crystal & space group & functional & formation enthalpy [eV/atom] \\
\hline
tetragonal CeNI & P4/nmm, tetragonal & HSE06+D3(BJ) & -1.9 \\